First-principles data

ScKF4 (Amm2, #38) / DFT (r2SCAN) / total magnetic moment 0.00 μB/formula unit